| Crystal | Method | Electron barrier from the bottom layer into the top layer [eV] |
|---|---|---|
| PtSTe/MoSTe van der Waals heterostructure | r²SCAN+rVV10 with HSE06 band edges | -0.378 |
| WTeS/PtSTe van der Waals heterostructure | r²SCAN+rVV10 with HSE06 band edges | -0.524 |
| ZrSe2/ZrSeS van der Waals heterostructure | r²SCAN+rVV10 with HSE06 band edges | -0.0481 |
| MgPSe3/SnSb2Te4 van der Waals heterostructure | r²SCAN+rVV10 with HSE06 band edges | 0.832 |